Simulation summary

Cu2Au5Al (Pbam) by r2SCAN meta-GGA => ρλ figure of merit along the worst transport axis 11.5 ×10⁻¹⁶ Ω m²
PdNi5 (Pmmn) by r2SCAN meta-GGA => net spin moment 0.7 μ_B/atom
Co2NbTaSiGe (I-4) by DFT (PBEsol) => mean atomic volume 15 Å³/atom
Pd2As (Cmc2_1) by HSE06+SOC => intrinsic thermopower at 300 K with a scattering rate proportional to the density of states 4 uV/K, intrinsic thermopower at 600 K with a scattering rate proportional to the density of states 1 uV/K, intrinsic thermopower at 900 K with a scattering rate proportional to the density of states -4 uV/K